DFT results

Within HSEsol, 2-MnP4 in P-1 is found to have a volume of the unit cell (10 atoms) of 139.5 Å³ and a volume per atom of 13.95 Å³.
Within r2SCAN+D4, rhombohedral LuOCl in R3̄m is found to have a unit-cell volume (hexagonal axes, Z = 6) of 330.1 Å³.
Within DFT (r2SCAN), Y3AlO in Cmcm is found to have a unit cell volume of 432.8 Å³ and a number of formula units Z of 4.
Within MACE-MPA-0 (machine-learned potential), In2Al3P2As3 in R3m is found to have a volume of the unit cell (hexagonal axes) of 733.3 Å³ and a number of formula units Z of 3.
hexagonal BaRh₃Ge₂ in P6/mmm was studied in DFT (r2SCAN), where its unit-cell volume equals 109.7 Å³ and its number of atoms in the cell equals 6.
Within DFT (r2SCAN), tetragonal WGaSi in P4/nmm is found to have a volume of the conventional unit cell (6 atoms) of 86.10 Å³ and a volume per atom of 14.35 Å³.
Within DFT (PBE), orthorhombic TiTaN₂O in Fmmm is found to have a unit-cell volume of 467.3 Å³, a number of formula units Z of 8 and a volume per atom of 11.68 Å³.
Within DFT (r2SCAN), GeSiO4 in P-3m1 is found to have a unit cell volume of 228.1 Å³ and a number of formula units Z of 2.